1. AlSi2B4O5N4(OH) in P-1: HSEsol conventional cell volume (Z = 2) 374.0 Å³
2. ordered Mg0.5Cd0.5S0.75Se0.25 in R3m: PET-OMAD-S (machine-learned potential) volume of the unit cell (hexagonal axes) 587.6 Å³, number of atoms in the cell 24, volume per atom 24.48 Å³
3. L12 Ni3Al: SevenNet-l3i5 (machine-learned potential) volume of the conventional unit cell 45.00 Å³, number of atoms in the cell 4
4. K2TaCl6 in Fm-3m: PET-MAD-S 1.6 (machine-learned potential) volume of the unit cell 969.3 Å³, number of formula units Z 4
5. Ge3SiC4 in P-6m2: r2SCAN+rVV10 unit-cell volume 120.6 Å³, number of formula units Z 1
6. Ag2InAlSe4 in Aem2: MACE-MPA-0 (machine-learned potential) volume of the unit cell 876.1 Å³, number of formula units Z 4
7. U2PdC2 in I4/mmm: DFT (PBEsol) conventional cell volume (Z = 2) 149.5 Å³, volume per atom 14.95 Å³
8. Rb2HSeI in P21/m: PET-OMAD-S+D3(BJ) (machine-learned potential) (remark: doubtful: it relaxed to a cell whose proportions differ from the given one's by over 8%) unit cell volume 317.3 Å³, number of atoms in the cell 10